compound & space group & method & remark & result \\
\hline
AuSiSr & P63/mmc & r2SCAN meta-GGA & - & absolute DOS spin polarization at E_F 41 % \\
ScCoGe & Pnma & r2SCAN meta-GGA & - & absolute DOS spin polarization at E_F 26 % \\
BaIr4Y & F-43m & r2SCAN meta-GGA & the magnetic order is undecided & absolute DOS spin polarization at E_F 20 %; energy change from FM to the most stable non-FM ordering 0.0 meV per magnetic atom \\
BaNNi & P42/mmc & r2SCAN meta-GGA & - & absolute DOS spin polarization at E_F 7 % \\